First-principles data

At the a learned potential, on a structure that the potential relaxed and DFT didn't level, ZrB6 (P-3m1) shows a volume of the MLFF-optimized structure without DFT optimization of 8.41 Å^3/atom, a ΔEf with both energy and relaxation from an ML potential instead of DFT of -0.358 eV per atom and a MLP-predicted formation energy with respect to competing phases for a structure relaxed by the MLP only, without DFT of 104 meV per atom.